First-principles data

| compound | space group | system | method | remark | result | experimental value |
|---|---|---|---|---|---|---|
| MgRhSn4 | I4/mcm | - | DFT (r2SCAN) | - | N(E_F) 0.45 per eV per atom | - |
| K2TlNbBr8 | P-1 | - | r2SCAN+rVV10 | - | electric field gradient V_zz at K 1.73 ×10²¹ V/m²; potassium electric field gradient (EFG) asymmetry parameter 0.62; magnitude of the K quadrupole coupling constant 2.52 MHz; highest ν_NQR(K) 1.34 MHz; electric field gradient V_zz at Tl -25.0 ×10²¹ V/m²; thallium electric field gradient (EFG) asymmetry parameter 0.36 | - |
| BeHgZnTe3 | Imm2 | - | MACE-MPA-0 (machine-learned potential) | - | min. optical phonon freq. at Γ (imag. as negative) 29.02 cm-1 | - |
| ZrV3Rh12 | Im-3m | - | DFT-PBEsol | - | near-Fermi-level density of states (DOS, window half-width ≈ 0.4 eV) 0.748 states/eV per atom | - |
| NiZr2O5 | C2/c | - | r2SCAN+U | - | largest atomic magnetic moment 1.64 μB; μ_0M_s 0.00 T; energy change from FM to the most stable non-FM ordering -42 meV per magnetic atom | - |
| perovskite gadolinium orthogallate (120) surface | - | - | DFT (r2SCAN) | - | surface formation energy 1.48 J/m² | - |
| WNb3Se4Te4 | P3m1 | - | r2SCAN+rVV10 | - | crystallographic density D_x 7.359 g cm⁻³; average nearest-neighbour interatomic distance 2.685 angstrom; unit-cell edge length a 3.510 angstrom; c lattice constant 27.25 angstrom; average nearest-neighbor distance at the 6-coordinate Nb site 2.721 angstrom | - |
| Mg2Zn15Al2 | R-3m | - | DFT (r2SCAN) | - | N(E_F) 0.26 per eV per atom | - |
| Li2ScHfPd2In2 | P-4m2 | - | DFT (r2SCAN) | - | calculated E_g (with SOC) 0.00 eV | - |
| CrGa12 | Im-3 | - | PBEsol+DMFT | - | highest long-lived on-site d-electron moment in the paramagnetic (PM) phase 0.656 μB; maximum instantaneous local moment of a d shell 2.182 μB; quasi-particle mass in units of the bare band mass 1.196 | - |
| Ca3Ga4O9 | Cmm2 | at 600 K | DFT (r2SCAN) | - | median mean free path of heat-carrying phonons 8.3 nm; median v_g of heat-carrying phonons 2.8 km/s; median relaxation time τ of the heat carriers 2.5 ps | - |
| Co3RhSi2 | R-3m | - | DFT (r2SCAN) | - | cell volume per atom 11.5 A^3/atom | - |
| NbCo2Zn | P4/mmm | - | DFT (r2SCAN) | - | imaginary dielectric function ε_2 (interband only) at 0.5 eV 46; imaginary dielectric function ε_2 (interband only) at 0.75 eV 41; imaginary dielectric function ε_2 (interband only) at 1 eV 32; imaginary dielectric function ε_2 (interband only) at 1.25 eV 31; imaginary dielectric function ε_2 (interband only) at 1.5 eV 28; imaginary dielectric function ε_2 (interband only) at 2 eV 23 | - |
| Sr2MnZnO2SeS | P3m1 | 1 + 1 superlattice | rSCAN | - | highest spin moment of any atom 4.269 μB | - |
| Ti2MoPt | Fm-3m | - | DFT (r2SCAN) | - | CIELAB lightness L* 84; a* (CIELAB colour) -4; b* (CIELAB color) -1; chroma (C*_ab) 4 | - |
| Pd5ZnIn2 | Pbam | - | DFT (r2SCAN) | - | number of 4d electrons per palladium atom in filled states 9.4; band center ε_4d − E_F of occupied Pd states -2.96 eV; number of 3d electrons per zinc atom in filled states 10; band center ε_3d − E_F of occupied Zn states -7.28 eV; number of 5s electrons per indium atom in filled states 1.2; band center ε_5s − E_F of occupied In states -6.17 eV | - |
| rock-salt VO | Fm-3m | - | HSE06+D3 | - | Debye temperature 686 K | Debye temperature 614 K |
| Rh2FeGa | P4/mmm | - | DFT (r2SCAN) | - | d(log moment)/d(log volume) 0.41; hydrostatic bulk modulus 214 GPa | - |
| vanadium(II) bromide (VBr2) | P-3m1 | - | r2SCAN+U+rVV10 | - | electron effective mass in the ab plane 2.9 m_0; electron effective mass along the c axis 5.9 m_0 | - |
| Zr2ZnN | P63/mmc | - | DFT (r2SCAN) | - | number of 4d electrons per zirconium atom in filled states 2.9; band center ε_4d − E_F of occupied Zr states -2.40 eV; number of 3d electrons per zinc atom in filled states 9.9; band center ε_3d − E_F of occupied Zn states -6.80 eV; number of 2p electrons per nitrogen atom in filled states 4.1; band center ε_2p − E_F of occupied N states -5.16 eV | - |
| LaScCu2O2Te2 | P4mm | on the lattice of LuScCu2O2Te2 | SevenNet-l3i5 (machine-learned potential) | - | min. optical phonon freq. at Γ (imag. as negative) 44.89 cm-1 | - |
| PdCu2 | C2/m | - | DFT (r2SCAN) | metallic, and in good metals electrons carry most of the heat | ratio of bulk modulus to shear modulus 3.45; P-wave velocity V_P 4.81 km/s; shear wave velocity 2.20 km/s; mean sound speed 2.48 km/s; Debye temperature 316 K; minimum lattice thermal conductivity 0.94 W/mK | - |
| NaAg3ZrSe4 | P-43m | -2% biaxial strain in the (111) plane | DFT-PBEsol | - | min. optical phonon freq. at Γ (imag. as negative) 37.46 cm-1; average ε_∞ 6.080; isotropically averaged refractive index n(λ → ∞) 2.466 | - |
| Bi(0001)/cubic C(111) interface | - | - | r2SCAN+rVV10 with HSE06 band edges | this method failed a lab check: a barrier's change between two metals on one substrate | Schottky barrier Φ_n 4.18 eV; Schottky barrier Φ_p 1.13 eV | - |
| CoAlTeO6 | C2/c | - | r2SCAN+U | - | cell volume per atom 10.1 A^3/atom | - |
| Ni5GaSi | P4/mmm | - | DFT (r2SCAN) | - | Ni 3d PDOS at E_F (states/eV/Ni atom) 0.82; Ga 4s PDOS at E_F (states/eV/Ga atom) 0.095; Ga 4p PDOS at E_F (states/eV/Ga atom) 0.12; Si 3p PDOS at E_F (states/eV/Si atom) 0.29 | - |
| Cs2RaBr4 | I-42d | - | r2SCAN+rVV10 | - | electron effective mass in the ab plane 0.34 m_0; electron effective mass along the c axis 0.31 m_0 | - |
| NbRu6In5 | Cmmm | - | DFT (r2SCAN) | - | first-neighbor distance r(Nb–Ru) 2.72 angstrom; first-neighbor distance r(Ru–In) 2.74 angstrom | - |
| non-crystalline (SiO2)0.773(Y2O3)0.227 | - | - | r2SCAN with HSE06's shift | a learned potential made the glass | calculated band gap energy by the Tauc method 6.46 eV; refractive index at 633 nm 1.667 | - |
| Lu2GeO5 | P21/c | - | DFT (r2SCAN) | without LO-TO splitting | ω_max(Γ) 850 cm-1 | - |
| BaPdRhO6 | P312 | at 300 K | DFT (r2SCAN) | - | phonon frequency below which 50% of the heat is carried for a grain size of 100 nm 86 cm-1; phonon frequency below which 90% of the heat is carried for a grain size of 100 nm 272 cm-1 | - |
| Zn3SSe2 | I-4m2 | +2.4% biaxial strain in the (001) plane, other dimensions held | hybrid DFT (HSE06) | - | calculated minimum direct energy gap 2.455 eV | - |